DFT results

PBEsol predicts that Co4AuSn5 (P4/mmm) has a formation energy per atom of 0.1 eV atom⁻¹.
r2SCAN+rVV10 predicts that La2NI2 (R-3m) has a formation energy per atom of -1.6 eV atom⁻¹.
mBEEF gives ScZr2NbC4 (Imma) (remark: doubtful: it includes the strain energy of another functional's geometry) a formation energy per atom of -0.8 eV atom⁻¹.
LDA predicts that Ti4Nb3WCu4 (I4mm) (remark: doubtful: it includes the strain energy of another functional's geometry) has a formation energy per atom of -0.1 eV atom⁻¹.
PET-OMat-S (machine-learned potential) gives Mg3Zn2CdCl6 (C2/m) a formation energy per atom of -1.3 eV atom⁻¹.
SOGGA gives CaLa2Ir (R3m) a formation energy per atom of -0.3 eV atom⁻¹.
HSE06 gives EuTi2Ir2 (I4/mmm) a formation energy per atom of -0.8 eV atom⁻¹.
r2SCAN predicts that AlB2-type yttrium diboride has a formation energy per atom of -0.6 eV atom⁻¹.
PBEsol gives YCu2Si2 (I4/mmm) a formation energy per atom of -0.7 eV atom⁻¹.
MS2 gives ScCl3 (R-3) a formation energy per atom of -2.3 eV atom⁻¹. In experiments on it, the formation enthalpy is -220.8 kcal/mol (298 K).
r2SCAN predicts that Zr3NbAl2N2 (P3m1) has a formation energy per atom of -1.1 eV atom⁻¹.
r2SCAN+U gives Mn5V2O8(OH)4 (C2/m) a formation energy per atom of -2.0 eV atom⁻¹.
revTPSS predicts that cubic Laves phase HfZn2 has a formation energy per atom of -0.3 eV atom⁻¹.
r2SCAN gives SrLa2ZnO5 (I4/mcm) (non-spin-polarized) a formation energy per atom of -3.1 eV atom⁻¹.
r2SCAN predicts that Pd2PtAg (Cmmm) has a formation energy per atom of -0.1 eV atom⁻¹.
r2SCAN gives TiV3 (Fm-3m) a formation energy per atom of 0.0 eV atom⁻¹.